First-principles data

EuNi2Si2 (I4/mmm)
functional: r²SCAN
log moment slope with log volume: -0.04
hydrostatic bulk modulus: 111 GPa